Simulation summary

r²SCAN+rVV10 shifted to the HSE06 gap gives C9H13AgBr2N4S (No. 2) a zero-frequency electronic refractive index of 1.77, an optical permittivity ε_opt of 3.14, a refractive index n (λ = 589 nm) of 1.82, an optical anisotropy Δn in the long-wavelength limit of 0.176, a birefringence Δn at 589 nm of 0.203 and a V-number of 24. r2SCAN gives Nb12Ge3Sb(311) (No. 202) a surface energy per unit area of 2.04 J m-2. r²SCAN+U+rVV10 predicts that HgMn5Cl12 (C2/m) has a number of electrons in occupied 5d states per Hg atom of 10, a mean energy of the filled mercury 5d states measured from the valence band edge of -5.71 eV, a number of electrons in occupied 3d states per Mn atom of 5.2, a mean energy of the filled manganese 3d states measured from the valence band edge of -2.78 eV, a number of electrons in occupied 3p states per Cl atom of 5.6 and a mean energy of the filled chlorine 3p states measured from the valence band edge of -2.50 eV. r²SCAN with spin–orbit coupling predicts that Cr3Fe3GeAs2 (P-62m) has a Fe orbital magnetic moment (spin quantization axis along a) of 0.050 μB. r²SCAN+rVV10 predicts that phenanthrene (C14H10) has a NN C–H separation of 1.08 Å and a closest C–C contact distance of 1.36 Å. r2SCAN predicts that B13C2 (R-3m) has an electrical resistivity along the a axis at room temperature of 66 micro-ohm cm and a c-axis resistivity at room temperature of 29 micro-ohm cm. r2SCAN gives RuMo3V4 (No. 123) a N(E_F) of 0.51 per eV per atom. HSE12s gives PtCo8 (No. 139) (remark: doubtful: it relaxed to a cell whose proportions differ from the given one's by over 8%) an atomic volume of 13.1 Å³/atom. r²SCAN+rVV10 predicts that Ca6Ag2NS (P21/c) has a main component V_zz of the EFG tensor at S of -0.38 ×10²¹ V/m², a S-site field-gradient asymmetry parameter of 0.33, a magnitude of C_Q(S) of 0.646 MHz and a max. NQR freq. (S) of 0.329 MHz. r2SCAN gives BaHf4(PO4)6 (R-3) (at 300 K) a constant-volume heat capacity of 1.86 MJ/(m³ K). r2SCAN predicts that RhNa3H6 (No. 62) has an n-type DOS effective mass of 1.1 m_e, a 300 K effective density of conduction-band states N_C of 2.8e+19 cm^-3, an energy difference between the first and second conduction bands of 0.00 eV, a hole DOS mass m_dh of 42 m_e, a N_V (300 K) of 6.8e+21 cm^-3 and a splitting of the top two valence bands of 0.00 eV. r2SCAN gives Sc2GaSn (P21/m) an avg. Bader vol. (Sc) of 13.0 Å3, an avg. Bader vol. (Ga) of 27.6 Å3 and an avg. Bader vol. (Sn) of 33.6 Å3.